Calculated properties

Within r²SCAN, Ni1 Sc3 Y3 (space group C2/m) is found to have a mean atoms-in-molecules (AIM) charge on Y of 0.80 e, a mean atoms-in-molecules (AIM) charge on Sc of 0.26 e and a mean atoms-in-molecules (AIM) charge on Ni of -3.00 e.

Within r²SCAN, Co3 Ni1 Zr2 (space group R$\bar{3}$m) is found to have a mean atoms-in-molecules (AIM) charge on Zr of 1.40 e, a mean atoms-in-molecules (AIM) charge on Co of -0.65 e and a mean atoms-in-molecules (AIM) charge on Ni of -0.87 e.